Calculated properties

With r2SCAN+rVV10, we obtain for orthorhombic RhBi2 (Pnnm, #58) a plasma frequency of 3.67 eV, a rms Fermi velocity of 6.50 ×10⁵ m/s, a resistivity times mean free path of 24.4 ×10⁻¹⁶ Ω m², a lowest plasma frequency of 3.18 eV, a highest plasma frequency of 4.48 eV and a resistivity times mean free path along best axis of 16.0 ×10⁻¹⁶ Ω m².
Calculations on tetragonal ZrMnPt2 (I4/mmm, #139) with r²SCAN yield a plasma frequency of 2.10 eV, a rms Fermi velocity of 3.46 ×10⁵ m/s, a resistivity times mean free path of 41.2 ×10⁻¹⁶ Ω m², a lowest plasma frequency of 2.06 eV, a highest plasma frequency of 2.18 eV and a resistivity times mean free path along best axis of 40.3 ×10⁻¹⁶ Ω m².
With r²SCAN, we obtain for rhombohedral SrNi2Ir (R3m, #160) a plasma frequency of 2.60 eV, a rms Fermi velocity of 2.53 ×10⁵ m/s, a resistivity times mean free path of 31.9 ×10⁻¹⁶ Ω m², a lowest plasma frequency of 1.47 eV, a highest plasma frequency of 3.01 eV and a resistivity times mean free path along best axis of 23.0 ×10⁻¹⁶ Ω m².
Calculations on monoclinic Ca2AuZn (P21/m, #11) with r²SCAN yield a plasma frequency of 4.52 eV, a rms Fermi velocity of 5.53 ×10⁵ m/s, a resistivity times mean free path of 14.5 ×10⁻¹⁶ Ω m², a lowest plasma frequency of 3.47 eV, a highest plasma frequency of 5.61 eV and a resistivity times mean free path along best axis of 9.96 ×10⁻¹⁶ Ω m².
Calculations on hexagonal NdCdTl (P63/mmc, #194) with r²SCAN yield a plasma frequency of 3.53 eV, a rms Fermi velocity of 5.10 ×10⁵ m/s, a resistivity times mean free path of 22.1 ×10⁻¹⁶ Ω m², a lowest plasma frequency of 3.52 eV, a highest plasma frequency of 3.54 eV and a resistivity times mean free path along best axis of 19.3 ×10⁻¹⁶ Ω m².
With r²SCAN, we obtain for Sr2PdAu3Sn4 (P-4m2) a plasma frequency of 5.03 eV, a rms Fermi velocity of 7.42 ×10⁵ m/s, a resistivity times mean free path of 15.1 ×10⁻¹⁶ Ω m², a lowest plasma frequency of 3.89 eV, a highest plasma frequency of 5.52 eV and a resistivity times mean free path along best axis of 12.5 ×10⁻¹⁶ Ω m².
With r²SCAN, we obtain for monoclinic RhPd2Sb4 (C2/m, #12) a plasma frequency of 4.86 eV, a rms Fermi velocity of 7.27 ×10⁵ m/s, a resistivity times mean free path of 16.4 ×10⁻¹⁶ Ω m², a lowest plasma frequency of 3.57 eV, a highest plasma frequency of 6.30 eV and a resistivity times mean free path along best axis of 10.5 ×10⁻¹⁶ Ω m².
Calculations on MgZrRuIr (F-43m) with r²SCAN yield a plasma frequency of 5.67 eV, a rms Fermi velocity of 5.80 ×10⁵ m/s and a resistivity times mean free path of 9.36 ×10⁻¹⁶ Ω m².
With r²SCAN, we obtain for Mg6PdIn5 (Cmmm) a plasma frequency of 6.89 eV, a rms Fermi velocity of 10.4 ×10⁵ m/s, a resistivity times mean free path of 11.7 ×10⁻¹⁶ Ω m², a lowest plasma frequency of 6.30 eV, a highest plasma frequency of 7.48 eV and a resistivity times mean free path along best axis of 10.4 ×10⁻¹⁶ Ω m².
With r²SCAN, we obtain for rhombohedral Mg4RhAu2 (R-3m, #166) a plasma frequency of 5.31 eV, a rms Fermi velocity of 7.36 ×10⁵ m/s, a resistivity times mean free path of 13.3 ×10⁻¹⁶ Ω m², a lowest plasma frequency of 4.53 eV, a highest plasma frequency of 5.66 eV and a resistivity times mean free path along best axis of 11.9 ×10⁻¹⁶ Ω m².
With r²SCAN, we obtain for monoclinic CoFeS4 (P2/m, #10) a plasma frequency of 2.14 eV, a rms Fermi velocity of 3.61 ×10⁵ m/s, a resistivity times mean free path of 40.8 ×10⁻¹⁶ Ω m², a lowest plasma frequency of 1.85 eV, a highest plasma frequency of 2.51 eV and a resistivity times mean free path along best axis of 31.3 ×10⁻¹⁶ Ω m².
With r²SCAN, we obtain for orthorhombic MgRh2Bi2 (Pmmn, #59) a plasma frequency of 3.71 eV, a rms Fermi velocity of 4.88 ×10⁵ m/s, a resistivity times mean free path of 19.0 ×10⁻¹⁶ Ω m², a lowest plasma frequency of 2.87 eV, a highest plasma frequency of 4.35 eV and a resistivity times mean free path along best axis of 14.2 ×10⁻¹⁶ Ω m².
Calculations on tetragonal La2PtGa8 (P4/mmm, #123) with r²SCAN yield a plasma frequency of 4.49 eV, a rms Fermi velocity of 6.81 ×10⁵ m/s, a resistivity times mean free path of 17.4 ×10⁻¹⁶ Ω m², a lowest plasma frequency of 2.93 eV, a highest plasma frequency of 5.10 eV and a resistivity times mean free path along best axis of 13.7 ×10⁻¹⁶ Ω m².
Calculations on tetragonal Sr2MnRh4Sb3 (P-4m2, #115) with r²SCAN yield a plasma frequency of 2.25 eV, a rms Fermi velocity of 2.79 ×10⁵ m/s, a resistivity times mean free path of 29.9 ×10⁻¹⁶ Ω m², a lowest plasma frequency of 1.10 eV, a highest plasma frequency of 2.65 eV and a resistivity times mean free path along best axis of 21.8 ×10⁻¹⁶ Ω m².
With r²SCAN, we obtain for hexagonal ZrAuAl (P63mc, #186) a plasma frequency of 1.98 eV, a rms Fermi velocity of 3.06 ×10⁵ m/s, a resistivity times mean free path of 47.2 ×10⁻¹⁶ Ω m², a lowest plasma frequency of 1.59 eV, a highest plasma frequency of 2.15 eV and a resistivity times mean free path along best axis of 44.8 ×10⁻¹⁶ Ω m².
Calculations on tetragonal Mg2Pd8Zn (P4/mmm, #123) with r²SCAN yield a plasma frequency of 4.03 eV, a rms Fermi velocity of 3.39 ×10⁵ m/s, a resistivity times mean free path of 13.8 ×10⁻¹⁶ Ω m², a lowest plasma frequency of 3.96 eV, a highest plasma frequency of 4.07 eV and a resistivity times mean free path along best axis of 13.5 ×10⁻¹⁶ Ω m².